Calculated properties

r2SCANh run on Sr2ZnWO6 [I4/m, no. 87] finished: cell volume (Z = 2) = 248.0 Å³
r2SCAN+D3(BJ) run on Zr4S5Te3 [Pm, no. 6] finished: volume of the unit cell = 314.5 Å³, number of formula units Z = 1
rev-vdW-DF2 run on SnPbO2 [Cmc21, no. 36] finished: volume of the conventional unit cell = 291.8 Å³, number of formula units Z = 4, volume per atom = 18.24 Å³
DFT-PBEsol run on ScMg9N2 [R3m, no. 160] finished: unit cell volume (hexagonal axes) = 673.2 Å³, number of atoms in the cell = 36
r2SCAN0 run on Ca3Nb2O8 [C2/m, no. 12] finished: cell volume V (Z = 2) = 374.6 Å³
r2SCAN+rVV10 run on Bi3O2S3 [Cmce, no. 64] finished: volume of the conventional unit cell (64 atoms) = 1299 Å³
DFT-r2SCAN run on Cu5AlO4 [R-3m, no. 166] finished: conventional cell volume (hexagonal axes) = 2738 Å³, number of atoms in the cell = 240
DFT-r2SCAN run on ZrCoGa5 [P4/mmm, no. 123] finished: conventional cell volume = 110.8 Å³, number of atoms in the cell = 7
DFT (LDA) run on Hg3Sn3S2Te4 [P4mm, no. 99] finished: unit-cell volume = 315.6 Å³, number of atoms in the cell = 12
BEEF-vdW run on Ga2Al4N5P [P3m1, no. 156] finished: unit cell volume = 148.8 Å³, number of formula units Z = 1
r2SCAN+rVV10 run on Hg4Se3S [P-4m2, no. 115] finished: cell volume (8 atoms) = 225.0 Å³, volume per atom = 28.12 Å³
DFT-PBEsol run on BiAsO4 [I-4, no. 82] finished: volume of the conventional unit cell (12 atoms) = 283.1 Å³
DFT-r2SCAN run on Er2SbSe [Pmmn, no. 59] finished: unit cell volume (Z = 2) = 207.1 Å³
GFN1-xTB (tight binding) run on Co2NiRuSi8 [Pmm2, no. 25] finished: volume of the unit cell = 174.7 Å³, number of formula units Z = 1
DFT-r2SCAN run on BaAl2ZrO6 [P-3m1, no. 164] finished: unit-cell volume (Z = 1) = 127.9 Å³
PBE+U run on Mn2PbSn2O8 [C2, no. 5] finished: unit-cell volume = 418.6 Å³, number of formula units Z = 2
MACE-MPA-0 (machine-learned potential) run on ZrTiV2N4 [P2/m, no. 10] finished: volume of the conventional unit cell = 77.80 Å³, number of formula units Z = 1
PBE+D3(BJ) run on Na3PN2O6 [Imm2, no. 44] finished: volume of the unit cell (Z = 2) = 342.0 Å³
SOGGA11 run on NaAg3HfO4 [P-43m] finished: volume of the conventional unit cell (9 atoms) = 201.0 Å³
DFT-r2SCAN run on Pb2Ge3C [Cm, no. 8] finished: unit cell volume (Z = 2) = 288.1 Å³, volume per atom = 24.01 Å³
PBE+U run on NaPtCoF6 [P42nm, no. 102] finished: unit cell volume = 241.7 Å³, number of atoms in the cell = 18
MS1 run on CdHg3Te4 [Amm2, no. 38] finished: volume of the conventional unit cell = 555.6 Å³, number of atoms in the cell = 16
rVV10 run on SnGeS2Se2 [P21/m, no. 11] finished: unit-cell volume = 284.2 Å³, number of atoms in the cell = 12
DFT-HSE06 run on chalcopyrite ZnGeN2 finished: volume of the unit cell (Z = 4) = 181.4 Å³
PET-OMAD-S (machine-learned potential) run on V3Mo2 [I4/mmm, no. 139] finished: unit cell volume (10 atoms) = 138.0 Å³, volume per atom = 13.80 Å³
DFT-r2SCAN run on Fe2Al3 [I4/mmm, no. 139] finished: unit cell volume = 124.2 Å³, number of atoms in the cell = 10
r2SCAN+U run on Fr2K4Fe2O5 [C2/m, no. 12] finished: cell volume V (Z = 2) = 562.4 Å³
DFT-HSE06 run on Na2LiBN2 [I4/mmm, no. 139] finished: cell volume = 160.7 Å³, number of atoms in the cell = 12
optB88-vdW run on Tl2Cu2SnS4 [Ibam, no. 72] finished: cell volume V (Z = 4) = 837.4 Å³, volume per atom = 23.26 Å³
DFT (LDA) run on Ti4MgSiC2 [P-6m2, no. 187] finished: conventional cell volume (8 atoms) = 108.0 Å³, volume per atom = 13.49 Å³
r2SCAN+rVV10 run on Nb2Ag [P4/nmm, no. 129] finished: unit-cell volume = 105.6 Å³, number of formula units Z = 2
PET-OMAD-S+D3(BJ) (machine-learned potential) run on YGaN2 [Pmc21, no. 26] finished: unit cell volume (Z = 2) = 111.5 Å³, volume per atom = 13.93 Å³